Within r2SCAN+rVV10, TaNb₂Te₆ (C2/m, #12) is found to have a mean Bader basin volume (Ta) of 16.4 Å³, a mean Bader basin volume (Nb) of 15.3 Å³ and a mean Bader basin volume (Te) of 32.1 Å³.
InGa₄As₅ (I4̄m2, #119) was studied in r²SCAN, where its lowest optical phonon at the zone centre (negative if imaginary) equals 51.79 cm⁻¹.
Within r²SCAN, CsLiOs₂O₈ (C2/m, #12) is found to have a field gradient Vzz (Cs) of -9.72 ×10²¹ V/m², a field gradient's asymmetry (Cs) of 0.13, a quadrupole coupling size (Cs) of 0.807 MHz, a highest NQR line (Cs) of 0.173 MHz, a field gradient Vzz (Li) of -0.067 ×10²¹ V/m² and a field gradient's asymmetry (Li) of 0.11.
Within r2SCAN+U+rVV10, NaMnSn₂Cl₈ (P2/m, #10) is found to have a states at the Fermi level of 0.28 per eV per atom.
Zr₂AuZn₂ (C2/m, #12) was studied in r²SCAN, where its computed band gap with spin-orbit coupling equals 0.00 eV.
Within DD-RSH-CAM, interstitial Ta in ZnTa2O6 (Pbcn) (remark: further charges may be stable) is found to have a transition level above valence band (+5/+3) of 4.16 eV, a transition level below conduction band (+5/+3) of 1.60 eV, a transition level above valence band (+3/+1) of 4.70 eV, a transition level below conduction band (+3/+1) of 1.05 eV, a transition level above valence band (+1/0) of 5.04 eV and a transition level below conduction band (+1/0) of 0.72 eV.
Within r²SCAN, Zr4GeC2 (Cmcm) is found to have a mean Bader basin volume (Zr) of 14.5 Å³, a mean Bader basin volume (Ge) of 25.6 Å³ and a mean Bader basin volume (C) of 15.5 Å³.
Within r²SCAN, PtZnSi (Pnma) is found to have an electrons per atom (filled shells, Pt 5d) of 9.0, a band centre from the Fermi level (filled shells, Pt 5d) of -4.79 eV, an electrons per atom (filled shells, Zn 3d) of 10, a band centre from the Fermi level (filled shells, Zn 3d) of -7.87 eV, an electrons per atom (filled shells, Si 3p) of 3.0 and a band centre from the Fermi level (filled shells, Si 3p) of -4.55 eV.